Co4 Fe6 Ni1 Pd1 (C2/m, #12) | DFT (PBEsol) | unit-cell volume: 273.0 Å³ | number of formula units Z: 2
Hf1 Ni1 Si1 (F-43m, #216) | DFT (PBEsol) | cell volume V: 187.2 Å³ | number of atoms in the cell: 12
Al1 B3 P4 (P-43m, #215) | PET-OMAD-S+D3(BJ) (machine-learned potential) | unit cell volume (8 atoms): 107.0 Å³
Au2 Cd1 Se4 Si1 (I-42m, #121) | DFT (PBEsol) | unit cell volume: 397.1 Å³ | number of formula units Z: 2